Computed values

At the LDA level, KIn2TaSe4 [I-42m] shows a cell volume V of 453.3 Å³ and a number of formula units Z of 2.
According to WC, titanium nitride (Ti₄N) [Pm3̄m] has a cell volume V (5 atoms) of 70.22 Å³ and a volume per atom of 14.04 Å³.